We ran SevenNet-0 (machine-learned potential) on MgO3Zn2 (space group P3m1) (uniaxial strain ∥ [0001]: +0.5%) and found that its strain energy is 0.163 meV/atom and its σ_uniaxial (tensile > 0) is 0.845 GPa.